DFT results

DFT-LDA predicts that PbTiCl6 (#146) has a cell volume (hexagonal axes) of 595.1 Å³, a number of atoms in the cell of 24 and a volume per atom of 24.80 Å³.
r²SCAN gives Cd4PbSTe4 (R3m) a cell volume (hexagonal axes) of 1054 Å³, a number of atoms in the cell of 30 and a volume per atom of 35.13 Å³.